Simulation summary

Task: estimate the DFT-r2SCAN result for GaMnPt5 (space group P4/mmm).
Answer: perceptual lightness L* 82, CIE 1976 a* coordinate 1, color parameter b* -1 and chroma C* 2

Q: What does DFT-r2SCAN give for CaAu2Ga2 (space group P4/nmm)?
A: The perceptual lightness L* is 88, the CIE 1976 a* coordinate is -2, the color parameter b* is 4 and the chroma C* is 5.

Task: estimate the DFT-r2SCAN result for Zr5Sb3Se (space group P63/mcm).
Answer: perceptual lightness L* 75, CIE 1976 a* coordinate 5, color parameter b* 8 and chroma C* 9

Task: estimate the DFT-r2SCAN result for AlGa2Ir2NiZr3 (space group Amm2).
Answer: perceptual lightness L* 78, CIE 1976 a* coordinate -1, color parameter b* 0.00 and chroma C* 1

Task: estimate the DFT-r2SCAN result for Ca2Ge3Pt4Ti (space group P-4m2).
Answer: perceptual lightness L* 76, CIE 1976 a* coordinate -3, color parameter b* 3 and chroma C* 4

Q: What does DFT-r2SCAN give for Eu5O7S6V3 (space group Pmmn)?
A: The perceptual lightness L* is 58, the CIE 1976 a* coordinate is -1, the color parameter b* is -6 and the chroma C* is 6.